Calculated properties

## O6Pt2Sr3 [C2/c], T = 300 K
r2SCAN results
50% thermal conductivity accumulation frequency at 100 nm grain size: 66 1/cm
90% thermal conductivity accumulation frequency at 100 nm grain size: 201 1/cm

## CoAuO2 [P63/mmc], at 600 K
r2SCAN+U results
50% thermal conductivity accumulation frequency at 100 nm grain size: 189 1/cm
90% thermal conductivity accumulation frequency at 100 nm grain size: 342 1/cm